{"formula": "Pt3CrTe8", "sg": "C2/m", "xc": "r²SCAN+rVV10", "elastic constant (C44) [GPa]": 46.6, "elastic constant (C55) [GPa]": 24.4, "elastic constant (C66) [GPa]": 23.0, "elastic constant (C15) [GPa]": -0.7, "elastic constant (C25) [GPa]": -15.3, "elastic constant (C35) [GPa]": 13.1}